{"formula": "CaMnSe2", "sg": "I4_1/amd", "xc": "r2SCAN+rVV10", "net moment per formula unit [μB]": 0.00}
{"formula": "RaLaFe2O5", "sg": "P4/mmm", "xc": "HSE06", "net moment per formula unit [μB]": 0.00}
{"formula": "Ga5C4", "sg": "P21", "xc": "r2SCAN", "net moment per formula unit [μB]": 0.00}
{"formula": "NaMnF3", "sg": "I4/mcm", "xc": "r2SCAN+U", "net moment per formula unit [μB]": 0.00}
{"formula": "Fe3N", "sg": "P6_322", "xc": "MS1", "net moment per formula unit [μB]": 6.59}
{"formula": "ZrSn2O6", "sg": "P-31m", "xc": "r2SCAN+rVV10", "net moment per formula unit [μB]": 0.00}
{"formula": "LiFe2Ir4Ga", "sg": "Pmm2", "xc": "r2SCAN", "net moment per formula unit [μB]": 0.00}
{"formula": "Cs3NaMo2O8", "sg": "P-3m1", "xc": "HSE06", "net moment per formula unit [μB]": 0.00}
{"formula": "LiDy4FeCd2", "sg": "R-3m", "xc": "PBE", "remark": "another spin order may be lower", "net moment per formula unit [μB]": 20.45}
{"formula": "NaAg2RhCl8", "sg": "P-1", "xc": "r2SCAN+rVV10", "net moment per formula unit [μB]": 0.00}
{"formula": "YCo2In", "sg": "P6_3/mmc", "xc": "PBEsol", "remark": "another spin order may be lower", "net moment per formula unit [μB]": 1.67}
{"formula": "LuGeTe4", "sg": "Cmcm", "xc": "r2SCAN+D4", "net moment per formula unit [μB]": 0.00}